First-principles data

Lu₂CoGa₃ in P3̄m1 by DFT (r2SCAN) -> gallium 4s occupation number per atom 1.0, DOS-weighted average of E − E_F over occupied Ga 4s states -7.01 eV, gallium 4p occupation number per atom 2.3, DOS-weighted average of E − E_F over occupied Ga 4p states -3.11 eV
Zr4RuAlN2 in P-6m2 by DFT (PBEsol) -> D(E) averaged from about 0.2 eV below to about 0.2 eV above E_F 0.478 states/eV per atom, G_Hill 94.17 GPa, E_Hill 239.4 GPa, stiffness matrix element C11 317.1 GPa, stiffness matrix element C12 95.76 GPa, stiffness matrix element C13 107.7 GPa
PbZrF₆ in Fm3̄m by DFT (r2SCAN) -> ΔE_hull 67 meV per atom, atomization energy per atom 5.18 eV atom⁻¹, density 3.83 g/cc, DFT+SOC formation energy -3.409 eV atom⁻¹; vs measured: PbZrF6 (Cmme): density 5.9 g/cm³
MgNiAs in Pnma by DFT (r2SCAN) -> mean Bader atomic volume of magnesium 5.8 Å^3, mean Bader atomic volume of nickel 14.9 Å^3, mean Bader atomic volume of arsenic 24.2 Å^3
NaLaScTaO₆ in Pc by DFT-LDA -> K_0 169 GPa
MoCuAsS in R3m by r2SCAN+rVV10 -> mean atomic volume 16.3 Å^3/atom
Nb4InAlC2 in P-6m2 by WC -> D(E) averaged from about 0.2 eV below to about 0.2 eV above E_F 0.441 states/eV per atom
LaRh₂SnP in P4/nmm by DFT (r2SCAN) -> Re(ε) at 633 nm 2.3, absorptive part ε_2 of the complex permittivity for 633 nm light 16
KVBr₃ in P6₃/mmc by hybrid DFT (HSE06) -> largest unsigned sphere-projected magnetic moment among vanadium sites 2.53 μB
rutile ruthenium dioxide (101)/cubic indium phosphide (110) junction by r2SCAN+rVV10 -> shortest interatomic distance across the interface 1.64 Å, interface dipole potential 0.598 eV
KIBr in C2/m by hybrid DFT (HSE06) -> computed minimum direct energy gap 2.83 eV, computed SOC-corrected band gap 2.66 eV, computed minimum direct band gap with spin-orbit coupling 2.67 eV
monoclinic HfO₂ in P2₁/c, complex of an interstitial Li atom and a Hf vacancy defect (Liᵢ–Vac_Hf) by PBE0 (remark: the host may rearrange around v_Hf–Li_i(+1); the host may rearrange around v_Hf(0)) -> binding energy of the complex for Vac_Hf[0] + Liᵢ[+] → (Vac_Hf-Liᵢ)[+] (positive means attraction) 2.09 eV